MnAuGa (P-6m2)
functional: r2SCAN meta-GGA
remark: metallic, and in good metals electrons carry most of the heat
B/G ratio: 3.04
longitudinal sound velocity: 3.71 km/s
transverse sound velocity: 1.77 km/s
vm: 1.99 km/s
ΘD: 233 K
minimal lattice thermal conductivity (k_min): 0.62 W/(m K)

Sr4Ca8Mg (C2/m)
functional: r2SCAN meta-GGA
Sr 4d contribution to N(EF) in states per eV per Sr atom: 1.11
Ca 3d contribution to N(EF) in states per eV per Ca atom: 0.75

AlPdGa (P-6m2)
functional: GGA-PBEsol
resistivity–mean free path product in the basal plane: 11.69 10⁻¹⁶ Ω m²
out-of-plane (c-axis) ρλ product: 12.13 10⁻¹⁶ Ω m²

Cd4Te3Se (No. 25), V_Te center, Wyckoff 1c, x = 0.5, y = 0, z = 0.26
functional: HSE06 hybrid DFT
remark: further charges may be stable
(0/2+) transition level above the valence band: 0.99 eV
(0/2+) transition level below the conduction band: 0.40 eV